| Crystal | Symmetry | Functional | Lowest optical phonon at the zone centre (negative if imaginary) [cm⁻¹] |
|---|---|---|---|
| BaYAgS2Se | Cmcm, no. 63 | DFT-HSE06 | 32.65 |
| Cu5Si | P-62m, no. 189 | MACE-MPA-0 (machine-learned potential) | 112.8 |
| YCu3Ge | P4mm, no. 99 | DFT-HSE06 | 71.98 |
| Sr2HgO3 | R-3m, no. 166 | DFT-PBEsol | 73.84 |